DFT results

| Crystal | Space group | Case | Functional | Remark | Result |
|---|---|---|---|---|---|
| spurrite Ca$_{5}$Si$_{2}$O$_{8}$(CO$_{3}$) | - | calcium vacancy (VCa), site 4e at 0.33 0.01 0.13, in the growth that favours it most | r2SCAN with HSE06 band edges | further charges may be stable | E$_{f}$(q = -1, E$_{F}$ = E$_{VBM}$) 4.31 eV; E$_{f}$(q = -2, E$_{F}$ = E$_{VBM}$) 6.09 eV |
| tetragonal AgGaSiS$_{4}$ | I$\bar{4}$ | antisite gallium on the silicon sublattice (GaSi), in the growth that favours it most | r2SCAN with HSE06 band edges | further charges may be stable | E$_{f}$(q = +1, E$_{F}$ = E$_{VBM}$) 1.32 eV; E$_{f}$(q = 0, E$_{F}$ = E$_{VBM}$) 1.00 eV; E$_{f}$(q = -1, E$_{F}$ = E$_{VBM}$) 1.70 eV |
| hexagonal diamond silicon | - | carbon on a lattice site (CSi), in the growth that favours it most | r2SCAN with HSE06 band edges | - | E$_{f}$(q = 0, E$_{F}$ = E$_{VBM}$) 2.14 eV |
| orthorhombic In$_{4}$As$_{3}$P | Pmm2 | hydrogen interstitial (H$_{i}$), in the growth that favours it most | r2SCAN+rVV10 with HSE06 band edges | - | E$_{f}$(q = +1, E$_{F}$ = E$_{VBM}$) 1.07 eV; E$_{f}$(q = 0, E$_{F}$ = E$_{VBM}$) 1.70 eV; E$_{f}$(q = -1, E$_{F}$ = E$_{VBM}$) 2.93 eV |
| tetragonal MgAs$_{4}$ | P4$_{1}$2$_{1}$2 | tellurium at the arsenic position (TeAs), site 8b at 0.02 0.9 0.13, in the growth that favours it most | r2SCAN with HSE06 band edges | further charges may be stable | E$_{f}$(q = +1, E$_{F}$ = E$_{VBM}$) 0.30 eV; E$_{f}$(q = 0, E$_{F}$ = E$_{VBM}$) 1.57 eV |
| tetragonal ZnGa$_{2}$GeN$_{4}$ | I$\bar{4}$2m | germanium vacancy (VGe), in equilibrium with the phases into which the crystal would decompose | r2SCAN with HSE06 band edges | further charges may be stable | E$_{f}$(q = -2, E$_{F}$ = E$_{VBM}$) 12.15 eV; E$_{f}$(q = -3, E$_{F}$ = E$_{VBM}$) 15.14 eV; E$_{f}$(q = -4, E$_{F}$ = E$_{VBM}$) 18.54 eV |
| MgCdTe2 | Cm | Cd on Te's site, site 2a at 0.81 0 0.93, in the growth that favours it most | r2SCAN+rVV10 with HSE06 band edges | further charges may be stable | E$_{f}$(q = +2, E$_{F}$ = E$_{VBM}$) 0.47 eV; E$_{f}$(q = +1, E$_{F}$ = E$_{VBM}$) 1.74 eV; E$_{f}$(q = 0, E$_{F}$ = E$_{VBM}$) 2.90 eV; E$_{f}$(q = -1, E$_{F}$ = E$_{VBM}$) 5.03 eV; E$_{f}$(q = -2, E$_{F}$ = E$_{VBM}$) 7.71 eV |
| trigonal MgHgS$_{2}$ | P3m1 | interstitial mercury (Hg$_{i}$), in the growth that favours it most | r2SCAN with HSE06 band edges | further charges may be stable | E$_{f}$(q = +2, E$_{F}$ = E$_{VBM}$) -0.68 eV; E$_{f}$(q = 0, E$_{F}$ = E$_{VBM}$) 2.15 eV |
| orthorhombic ruthenium sesquisilicide | - | gallium at the silicon position (GaSi), site 8d at 0.13 0.4 0.4, in the growth that favours it most | r2SCAN with HSE06 band edges | - | E$_{f}$(q = 0, E$_{F}$ = E$_{VBM}$) 0.69 eV; E$_{f}$(q = -1, E$_{F}$ = E$_{VBM}$) 0.69 eV |
| brownmillerite-type dicalcium aluminate | - | hydrogen interstitial (H$_{i}$), in the growth that favours it most | r2SCAN with HSE06 band edges | - | E$_{f}$(q = +1, E$_{F}$ = E$_{VBM}$) -1.05 eV; E$_{f}$(q = -1, E$_{F}$ = E$_{VBM}$) 4.65 eV |
| monoclinic AgAlSeS | Cc | selenium vacancy (VSe), in the growth that favours it most | r2SCAN with HSE06 band edges | - | E$_{f}$(q = +2, E$_{F}$ = E$_{VBM}$) 0.46 eV; E$_{f}$(q = +1, E$_{F}$ = E$_{VBM}$) 2.28 eV; E$_{f}$(q = 0, E$_{F}$ = E$_{VBM}$) 2.14 eV; E$_{f}$(q = -1, E$_{F}$ = E$_{VBM}$) 4.34 eV; E$_{f}$(q = -2, E$_{F}$ = E$_{VBM}$) 7.10 eV |
| monoclinic Mg$_{3}$Se$_{2}$S | Cc | aluminum at the magnesium position (AlMg), site 4a at 0.0 0.24 0.51, in the growth that favours it most | r2SCAN+rVV10 with HSE06 band edges | further charges may be stable | E$_{f}$(q = +1, E$_{F}$ = E$_{VBM}$) -2.39 eV; E$_{f}$(q = -1, E$_{F}$ = E$_{VBM}$) 5.02 eV |
| double perovskite lanthanum zinc titanate | - | aluminum at the zinc position (AlZn), in the growth that favours it most | r2SCAN with HSE06 band edges | further charges may be stable | E$_{f}$(q = +1, E$_{F}$ = E$_{VBM}$) -2.80 eV |
| Mg2BrCl3 | R-3m | Li on Mg's site, site 3a at 0 0 0, in the growth that favours it most | r2SCAN+rVV10 with HSE06 band edges | further charges may be stable | E$_{f}$(q = 0, E$_{F}$ = E$_{VBM}$) 2.04 eV; E$_{f}$(q = -1, E$_{F}$ = E$_{VBM}$) 3.55 eV |
| K2NiF4-type calcium orthogermanate | I4/mmm | lithium at the calcium position (LiCa), in the growth that favours it most | r2SCAN with HSE06 band edges | - | E$_{f}$(q = +1, E$_{F}$ = E$_{VBM}$) 2.01 eV; E$_{f}$(q = 0, E$_{F}$ = E$_{VBM}$) 2.02 eV; E$_{f}$(q = -1, E$_{F}$ = E$_{VBM}$) 3.07 eV |
| orthorhombic Sr$_{2}$BN$_{2}$F | Pnma | beryllium at the boron position (BeB), in the growth that favours it most | r2SCAN with HSE06 band edges | - | E$_{f}$(q = 0, E$_{F}$ = E$_{VBM}$) 2.04 eV; E$_{f}$(q = -1, E$_{F}$ = E$_{VBM}$) 3.06 eV |